crystal; symmetry; theory; result
A-type Pr2O3; P-3m1; r2SCAN meta-GGA; "cell volume 79.95 Å³; number of formula units Z 1; volume per atom 15.99 Å³"
alpha-SrUO4; -; DFT (PBEsol); volume of the unit cell (hexagonal axes, 18 atoms) 242.8 Å³